Calculated properties

* Co2MnSn (space group Fm-3m): DFT-PBE cell volume V 214.7 Å³, number of formula units Z 4
* lithium gallium sulfide LiGaS2 (space group P-4m2, no. 115): DFT-PBEsol cell volume V (4 atoms) 79.39 Å³
* barium zinc gallium nitride BaZn2Ga2N4 (space group P42/m, no. 84): DFT-PBEsol cell volume V 232.4 Å³, number of formula units Z 2
* cesium calcium bromide CsCaBr3 (space group Cmcm, no. 63): DFT-PBEsol cell volume V 693.8 Å³, number of atoms in the cell 20